| Formula | Space group | Theory | Volume of the unit cell [Å³] | Number of formula units Z |
|---|---|---|---|---|
| Ti4V2Mo5 | P-1 | r2SCAN | 170.2 | 1 |